Crystal & Symmetry & Functional & Remark & Magnetic moment [μB/formula unit] \\
\hline
double perovskite CuLa$_2$O$_6$Rh & - & r2SCANh & - & 2.0 \\
Mn2Co8Ir10B & P63/mmc & r²SCAN & the magnetic order is undecided & 0.00 \\
In2ZrS4Cl2 & P-3m1 & HSE06+D3 & - & 0.00 \\
monoclinic C$_3$LiN$_8$NaTi$_3$ & Cm & r²SCAN & - & 2.00 \\